| Compound | Symmetry | Functional | Remark | Result |
|---|---|---|---|---|
| cubic CrMn<sub>2</sub>Pt | Fm-3m | PBEsol | doubtful; another spin order may be lower | total spin moment 5.56 μB/formula unit |
| gamma-PtBi<sub>2</sub> | - | r2SCAN+rVV10 | - | magnetic moment 0.00 μB per formula unit |
| RbLiCrTe3 | P21/m | r2SCAN+rVV10 | - | magnetic moment 2.71 μB per formula unit |
| orthorhombic MnPt<sub>2</sub> | Immm | PBEsol | not the ground state | magnetic moment per formula unit 3.36 μB |
| orthorhombic CaSiB | Immm | r2SCAN | - | total spin moment 0.00 μB/formula unit |
| orthorhombic ZrCl<sub>3</sub> | Immm | r2SCAN+rVV10 | - | net moment 0.00 μB/formula unit |
| orthorhombic GaTiN<sub>2</sub> | Amm2 | r2SCAN | - | total magnetization 0.00 μB per formula unit |
| CaZn2P2 | P-3m1 | HSE06+D3 | - | total spin moment 0.00 μB per formula unit |